Calculated properties

Q: What does a photodiode's simulation (drift-diffusion, with HSE06's gap and AMSET on r2SCAN's bands) give for osarsite (OsAsS) (space group P21/c) (remark: for evenly absorbed light, since the calculation absorbs none)?
A: The PD bandwidth is 2.75 GHz and the photodiode saturation current density is 1011.9 A/cm².